Computed values

According to r²SCAN+rVV10, BaCeAgTe2Se (space group Cmcm, #63) has an electric field gradient Vzz at Te of 15.0 ×10²¹ V/m², an asymmetry parameter η of the Te EFG tensor of 0.07, an electric field gradient Vzz at Se of 10.7 ×10²¹ V/m² and an asymmetry parameter η of the Se EFG tensor of 0.96.
At the DFT-r2SCAN level, MgRh2Al (space group P4/mmm, #123) shows an electric field gradient Vzz at Al of -0.44 ×10²¹ V/m², an asymmetry parameter η of the Al EFG tensor of 0.00, an unsigned quadrupole coupling constant (QCC) of Al of 1.57 MHz and a frequency of the uppermost Al NQR line of 0.472 MHz.
According to DFT-r2SCAN, Co2Ni6Ir (space group C2/m, #12) has an electric field gradient Vzz at Co of 1.56 ×10²¹ V/m², an asymmetry parameter η of the Co EFG tensor of 0.95, an unsigned quadrupole coupling constant (QCC) of Co of 15.9 MHz and a frequency of the uppermost Co NQR line of 3.07 MHz.
According to DFT-r2SCAN, NiSnTe (space group Pmn2_1, #31) has an electric field gradient Vzz at Ni of 0.34 ×10²¹ V/m², an asymmetry parameter η of the Ni EFG tensor of 0.02, an unsigned quadrupole coupling constant (QCC) of Ni of 1.34 MHz, a frequency of the uppermost Ni NQR line of 0.671 MHz, an electric field gradient Vzz at Sn of 15.9 ×10²¹ V/m² and an asymmetry parameter η of the Sn EFG tensor of 0.55.